Computed values

monoclinic MgHg3O4 [C2] by r²SCAN+rVV10 -> conventional cell volume 2323 Å³, number of formula units Z 20